Simulation summary

1. TiAlN2(001) [P4/mmm] [rock salt (100)] on AlP(110) [F-43m]: r2SCAN+rVV10 (remark: this method failed a lab check: work of separation) interfacial work of separation 1.19 J m⁻²
2. tetragonal OsGa2 (space group I4/mmm, no. 139): r2SCAN+rVV10 formation energy -0.19 eV atom⁻¹
3. AgInTeS (space group Cc), interstitial H: HSE trap level Et − Ev (1+/0) 1.14 eV, trap depth Ec − Et (1+/0) 0.01 eV
4. TlScS2 (space group R-3m): r2SCAN+rVV10 ρ_calc 5.69 g/cm3, signed distance to the hull of all other phases (positive above) -27 meV per atom, atomization energy per atom 4.78 eV atom⁻¹
5. trigonal SrH2S2 (space group P-3m1, no. 164): rVV10 bulk modulus B0 19 GPa
6. HfO2(10-1) [P21/c] on Te2O5(001) [P21]: r2SCAN+rVV10 interfacial work of separation 1.29 J m⁻², shortest film–substrate distance 1.94 Å, interface dipole Δ -1.35 eV
7. CaPtIn (space group Pnma): r²SCAN unscreened plasma frequency 4.34 eV, rms Fermi velocity ⟨v_F²⟩^(1/2) 6.21 ×10⁵ m/s, resistivity–mean free path product (ρλ) 17.2 ×10⁻¹⁶ Ω m², plasma frequency along the direction where it is lowest 3.89 eV, plasma frequency along the direction where it is highest 5.04 eV, ρλ product along the best axis 12.0 ×10⁻¹⁶ Ω m²
8. cubic ordered Sc0.25In0.75N (space group P-43m, no. 215): r²SCAN V/N 15.4 Å³/atom
9. monoclinic Zr3CTe3 (space group P21/m, no. 11): r²SCAN unscreened plasma frequency 2.04 eV, rms Fermi velocity ⟨v_F²⟩^(1/2) 3.80 ×10⁵ m/s, resistivity–mean free path product (ρλ) 49.2 ×10⁻¹⁶ Ω m², plasma frequency along the direction where it is lowest 0.57 eV, plasma frequency along the direction where it is highest 3.32 eV, ρλ product along the best axis 19.7 ×10⁻¹⁶ Ω m²
10. orthorhombic MnRh5 (space group Cmmm, no. 65): PBEsol+DMFT largest paramagnetic-state d-shell local moment at long times 3.024 μ_B, highest instantaneous on-site magnetic moment of the d electrons 3.386 μ_B
11. Zn2Ti3O8 (space group P4332), Cl on O's site, site 24e at 0.11 0.14 0.39: r2SCAN with HSE06 band edges (remark: further charges may be stable) emission linewidth at 300 K for hole capture by the 0 charge state 0.58 eV
12. BaLa2H8 (space group Immm): r²SCAN formation energy -0.66 eV atom⁻¹